With r2SCAN with HSE06 band edges, we obtain for largely disordered Hf3Rh on amorphous ZrO2 with 7 O/nm² between them (remark: a learned potential made the glass; doubtful) a φ_Bp of 4.374 eV.

With r2SCAN+rVV10, we obtain for RbCeAuTe3 (Cmcm) a hole effective mass along a of 0.46 m_0, a m_h* along c of 2.1 m_0 and a m_h* along b of 48 m_0.

With BLYP, we obtain for WCo2Ni (P4/mmm) (+2.4% uniaxial strain along [001], other dimensions held) (remark: doubtful: the average over energy may be far from the value at the Fermi level itself, and can even change the other way) an electronic density of states near the Fermi level (within about 0.2 eV) of 0.560 states/eV per atom.

With r2SCAN+rVV10, we obtain for C9H20Br4ClN (I-4) a hole eff. mass (ab plane) of 3.9 m_0 and a m_h* along c of 2.1 m_0.

With r2SCAN, we obtain for TaRh2Zn (Fm-3m) a bare plasma frequency ω_pl of 3.90 eV, an RMS Fermi velocity of 3.54 ×10⁵ m/s and a ρλ of 12.4 ×10⁻¹⁶ Ω m².

Calculations on Tl2H2Se (C2/m) with r2SCAN+rVV10 yield an EFG V_zz (Se) of -1.42 ×10²¹ V/m² and a η_Q(Se) of 0.40.

Calculations on O1-NiO2 (P-3m1) (+1.2% shear strain between [1-100] and [0001]) with rVV10 (remark: doubtful: it relaxed to a cell whose proportions differ from the given one's by over 8%) yield a lowest optical phonon frequency at Γ (imaginary shown as negative) of 471.8 cm-1.

Calculations on LaGdO2 (R-3m) with HSE06 yield a calculated bandgap of 0.00 eV.